First-principles data

La2BiSb4 in P-4m2 by r²SCAN+rVV10 → cell volume (7 atoms) 226.8 Å³
IrMo₃Te₅ (iridium molybdenum telluride) in P1 by r²SCAN+rVV10 → unit cell volume 1997 Å³, number of atoms in the cell 72, volume per atom 27.73 Å³
Rb₂Cs₂Se₃S₃ in Cm by PET-MAD-S 1.6 (machine-learned potential) → volume of the conventional unit cell 690.9 Å³, number of atoms in the cell 20
SrLa2Se4 in I-42d by r2SCAN → unit cell volume (28 atoms) 770.8 Å³
YRhZn intermetallic in P6̄2m by r²SCAN+rVV10 → unit cell volume 166.7 Å³, number of atoms in the cell 9
hexagonal Li₃P by PET-OMat-S (machine-learned potential) → cell volume V (Z = 2) 116.9 Å³
B1 NaCl by SevenNet-l3i5 (machine-learned potential) → unit-cell volume (Z = 4) 184.3 Å³
AgLa₂Zn₃Al₄ intermetallic in P4̄m2 by PET-MAD-S 1.6 (machine-learned potential) → cell volume V 199.5 Å³, number of atoms in the cell 10
Y5Ga2 in C2/c by r2SCAN → volume of the conventional unit cell (28 atoms) 798.8 Å³
Zr₂MnIr₂CuAl₂ in P4̄m2 by HSE06 → cell volume 121.5 Å³, number of atoms in the cell 8
Mg₃Y₄Ag intermetallic in P4/mmm by PBEsol → volume of the unit cell (8 atoms) 203.7 Å³
AlB₃N₄ in Imm2 by GFN1-xTB (tight binding) (remark: doubtful: it relaxed to a cell whose proportions differ from the given one's by over 8%) → cell volume (16 atoms) 184.8 Å³